lithium protactinium selenide (Li3Pa3Se8) [R-3m, #166] by DFT-HSE06 -> maximum absolute local magnetic moment on Pa (atomic-sphere integration) 0.85 Bohr magnetons
melt-quenched amorphous O-Y (40 at.% Y, balance O), Mg interstitial, average over sites, Fermi level at the valence band maximum (VBM), relative to hcp Mg metal by DFT-r2SCAN (remark: the same calculation in HSE06 failed its lab check; a learned potential made the glass) -> E_f (q = +2) -5.16 eV, E_f (q = +1) -1.45 eV, E_f (q = 0) 2.28 eV
lanthanum zinc phosphide (LaZn2P2) [I4/mmm, #139], in the LaCu2P2 lattice by optB88-vdW -> electronic density of states near the Fermi level (within about 0.2 eV) 0.320 states/eV per atom
Sr5As2OS [P4/mmm, #123], (1 1 0) facet, outermost layer a half-occupied layer of Sr, subsurface Sr3As2OS by r²SCAN+rVV10 -> empty surface state depth below E_C 0.25 eV, isotropic part of the surface stress tensor (positive for tension) 0.8 N/m
Tl2SeO4 (thallium selenate) [P212121, #19] by DFT-r2SCAN -> mean net atomic charge of Tl from Bader analysis 0.83 e, mean net atomic charge of Se from Bader analysis 2.91 e, mean net atomic charge of O from Bader analysis -1.14 e
strontium silver phosphide (SrAgP) [P63/mmc, #194] by r²SCAN+SOC (remark: The undoped crystal's own electrons and holes change the coefficient by 10 μV/K or more up to 10¹⁸ per cm³ at 600 K and up to 10¹⁹ at 900 K, and the second set's often at heavier doping and lower temperature too. Those values hang on the gap, and on giving electrons and holes the same relaxation time. r2SCAN usually makes a gap too narrow. HSE06 gives these bands a gap of 0.89 eV) -> undoped Seebeck coefficient α at room temperature (scattering rate ∝ DOS) 604 μV K⁻¹, undoped Seebeck coefficient α at 600 K (scattering rate ∝ DOS) 466 μV K⁻¹, undoped Seebeck coefficient α at 900 K (scattering rate ∝ DOS) 332 μV K⁻¹
ytterbium palladium boride (YbPd3B) [Pm-3m, #221] by DFT-r2SCAN -> Yb 5d partial density of states at the Fermi level per eV per Yb atom 0.33, Yb 4f partial density of states at the Fermi level per eV per Yb atom 3.93, Pd 4d partial density of states at the Fermi level per eV per Pd atom 0.50, B 2p partial density of states at the Fermi level per eV per B atom 0.98
CrSnO2 [R-3m] by r²SCAN+U -> average Bader volume of Cr 8.1 Å³, average Bader volume of Sn 20.8 Å³, average Bader volume of O 12.2 Å³